Crystal, Symmetry, Functional, Volume of the unit cell (2 atoms) [Å³]
hcp Zn, P63/mmc, PET-OMat-S (machine-learned potential), 30.13